First-principles data

Na4Co3Mn2O10 (#2) was studied in r2SCAN+U, where its volume of the conventional unit cell (Z = 1) equals 192.3 Å³.
Within WC, YCuO3 (#221) is found to have a volume of the conventional unit cell (5 atoms) of 52.33 Å³.
Within r²SCAN, Al2ZnGeO6 (#146) is found to have a volume of the conventional unit cell (hexagonal axes) of 273.0 Å³, a number of atoms in the cell of 30 and a volume per atom of 9.101 Å³.
Within PBE, Pb2SnTiO6 (#38) is found to have a volume of the conventional unit cell (20 atoms) of 277.9 Å³.
Cl (Cmce) was studied in rev-vdW-DF2, where its volume of the conventional unit cell (8 atoms) equals 206.2 Å³.
Within AM05, antifluorite Na2Se is found to have a volume of the conventional unit cell (12 atoms) of 318.5 Å³ and a volume per atom of 26.54 Å³.
Within PBEsol, MnPtNi2 (#119) is found to have a volume of the conventional unit cell of 95.69 Å³ and a number of formula units Z of 2.
chalcostibite CuSbS2 was studied in optB88-vdW, where its volume of the conventional unit cell equals 345.5 Å³, its number of formula units Z equals 4 and its volume per atom equals 21.59 Å³.
TaMo2O6 (#102) was studied in r2SCAN+U, where its volume of the conventional unit cell (Z = 2) equals 213.1 Å³.
Within PET-MAD-S 1.6 (machine-learned potential), PdAgZn2 (#123) is found to have a volume of the conventional unit cell of 59.23 Å³ and a number of formula units Z of 1.
TiCrMn (I4mm) was studied in optB86b-vdW, where its volume of the conventional unit cell equals 74.25 Å³ and its number of formula units Z equals 2.
Within MACE-MPA-0 (machine-learned potential), SrSnO3 (#74) is found to have a volume of the conventional unit cell of 274.8 Å³ and a number of formula units Z of 4.
B2NP (#115) was studied in PBEsol, where its volume of the conventional unit cell equals 34.43 Å³ and its number of formula units Z equals 1.
Within PBEsol, CaScSb (#139) is found to have a volume of the conventional unit cell of 319.4 Å³ and a number of formula units Z of 4.
Within r2SCAN+D3(BJ), TaHfMoS6 (#156) is found to have a volume of the conventional unit cell (9 atoms) of 176.6 Å³.
Within MACE-MPA-0+D3(BJ) (machine-learned potential), Y4Al3GaO12 (#2) is found to have a volume of the conventional unit cell of 210.2 Å³ and a number of formula units Z of 1.
TiNb7Si8O32 (#121) was studied in r²SCAN, where its volume of the conventional unit cell (Z = 2) equals 1013 Å³.
Au3Cd (#221) was studied in r²SCAN, where its volume of the conventional unit cell equals 72.08 Å³ and its number of atoms in the cell equals 4.
CaSnI4 (C2/m) was studied in LDA, where its volume of the conventional unit cell (12 atoms) equals 455.1 Å³.
PdGaSn (#216) was studied in r²SCAN, where its volume of the conventional unit cell (Z = 4) equals 239.0 Å³ and its volume per atom equals 19.92 Å³.
Within r²SCAN, Li2HgPdF8 (#65) is found to have a volume of the conventional unit cell of 297.8 Å³, a number of atoms in the cell of 24 and a volume per atom of 12.41 Å³.
Within r2SCAN+rVV10, CaCO3 (P21/m) is found to have a volume of the conventional unit cell (10 atoms) of 113.9 Å³.
Within PET-MAD-S 1.6 (machine-learned potential), InGa3P4 (P-4m2) is found to have a volume of the conventional unit cell (8 atoms) of 172.2 Å³.
Within BEEF-vdW, BaMgIn3 (#119) is found to have a volume of the conventional unit cell (Z = 2) of 309.6 Å³ and a volume per atom of 30.96 Å³.
Ba4HfTi3O12 (#160) was studied in r2SCANh, where its volume of the conventional unit cell (hexagonal axes) equals 789.0 Å³ and its number of atoms in the cell equals 60.
MoZn4In7Sn4P16 (#81) was studied in r²SCAN, where its volume of the conventional unit cell equals 764.2 Å³ and its number of atoms in the cell equals 32.
Nd2N (R-3m) was studied in rev-vdW-DF2, where its volume of the conventional unit cell (hexagonal axes) equals 214.5 Å³ and its number of formula units Z equals 3.
Within r²SCAN, Na2Pd3Pt3GeSi3 (#8) is found to have a volume of the conventional unit cell of 404.6 Å³ and a number of atoms in the cell of 24.
La2AgAu2Al5 (Ibam) was studied in r²SCAN, where its volume of the conventional unit cell (40 atoms) equals 836.4 Å³.
Within r²SCAN, MoGeSi (#129) is found to have a volume of the conventional unit cell (6 atoms) of 85.26 Å³ and a volume per atom of 14.21 Å³.
Within HSE06, TlHBr2 (#140) is found to have a volume of the conventional unit cell (Z = 4) of 470.4 Å³.
Within r²SCAN, NpMn2 (#227) is found to have a volume of the conventional unit cell (Z = 8) of 413.8 Å³.